r2SCAN+rVV10 run on BaLaTe2 (space group P6_3/mmc) finished: states at the Fermi level per eV per atom of its element (Ba 5d) = 0.62, states at the Fermi level per eV per atom of its element (La 5d) = 1.08, states at the Fermi level per eV per atom of its element (La 4f) = 0.18, states at the Fermi level per eV per atom of its element (Te 5s) = 0.005, states at the Fermi level per eV per atom of its element (Te 5p) = 0.066
r2SCAN run on Mg5Rh6As (space group Immm) finished: states at the Fermi level per eV per atom of its element (Rh 4d) = 0.40, states at the Fermi level per eV per atom of its element (As 4s) = 0.021, states at the Fermi level per eV per atom of its element (As 4p) = 0.20
r2SCAN run on Ca3Pd7Cu2 (space group R-3m) finished: states at the Fermi level per eV per atom of its element (Ca 3d) = 0.12, states at the Fermi level per eV per atom of its element (Pd 4d) = 0.35, states at the Fermi level per eV per atom of its element (Cu 3d) = 0.088
r2SCAN run on La2Ir2Si2C (space group C2/m) finished: states at the Fermi level per eV per atom of its element (La 5d) = 0.74, states at the Fermi level per eV per atom of its element (La 4f) = 0.14, states at the Fermi level per eV per atom of its element (Ir 5d) = 0.43, states at the Fermi level per eV per atom of its element (Si 3p) = 0.26, states at the Fermi level per eV per atom of its element (C 2p) = 0.26
r2SCAN+rVV10 run on La6PtTe5 (space group C2/m) finished: states at the Fermi level per eV per atom of its element (La 5d) = 0.67, states at the Fermi level per eV per atom of its element (La 4f) = 0.077, states at the Fermi level per eV per atom of its element (Pt 5d) = 0.066, states at the Fermi level per eV per atom of its element (Te 5s) = 0.005, states at the Fermi level per eV per atom of its element (Te 5p) = 0.061
r2SCAN run on Sr2MgIn2 (space group C2/m) finished: states at the Fermi level per eV per atom of its element (Sr 4d) = 0.70, states at the Fermi level per eV per atom of its element (In 5s) = 0.031, states at the Fermi level per eV per atom of its element (In 5p) = 1.17
r2SCAN run on LaY4Au5 (space group P4/mmm) finished: states at the Fermi level per eV per atom of its element (La 5d) = 1.11, states at the Fermi level per eV per atom of its element (La 4f) = 0.12, states at the Fermi level per eV per atom of its element (Y 4d) = 0.62, states at the Fermi level per eV per atom of its element (Au 5d) = 0.078
r2SCAN run on YFe2AsN (space group Cmcm) finished: states at the Fermi level per eV per atom of its element (Y 4d) = 0.20, states at the Fermi level per eV per atom of its element (Fe 3d) = 0.47, states at the Fermi level per eV per atom of its element (As 4s) = 0.010, states at the Fermi level per eV per atom of its element (As 4p) = 0.056, states at the Fermi level per eV per atom of its element (N 2p) = 0.066
r2SCAN run on La2PdCu3As4 (space group P-4m2) finished: states at the Fermi level per eV per atom of its element (La 5d) = 0.21, states at the Fermi level per eV per atom of its element (La 4f) = 0.094, states at the Fermi level per eV per atom of its element (Pd 4d) = 0.25, states at the Fermi level per eV per atom of its element (Cu 3d) = 0.12, states at the Fermi level per eV per atom of its element (As 4s) = 0.024, states at the Fermi level per eV per atom of its element (As 4p) = 0.34
r2SCAN run on Hf2TiNbN (space group P4/mmm) finished: states at the Fermi level per eV per atom of its element (Hf 5d) = 0.48, states at the Fermi level per eV per atom of its element (Ti 3d) = 0.60, states at the Fermi level per eV per atom of its element (Nb 4d) = 0.82, states at the Fermi level per eV per atom of its element (N 2p) = 0.022
r2SCAN run on SrYPt2As2 (space group P6_3/mmc) finished: states at the Fermi level per eV per atom of its element (Sr 4d) = 0.13, states at the Fermi level per eV per atom of its element (Y 4d) = 0.28, states at the Fermi level per eV per atom of its element (Pt 5d) = 0.28, states at the Fermi level per eV per atom of its element (As 4s) = 0.020, states at the Fermi level per eV per atom of its element (As 4p) = 0.33
r2SCAN run on La5ZnPb3 (space group P6_3/mcm) finished: states at the Fermi level per eV per atom of its element (La 5d) = 1.03, states at the Fermi level per eV per atom of its element (La 4f) = 0.096, states at the Fermi level per eV per atom of its element (Zn 3d) = 0.005, states at the Fermi level per eV per atom of its element (Pb 6s) = 0.012, states at the Fermi level per eV per atom of its element (Pb 6p) = 0.19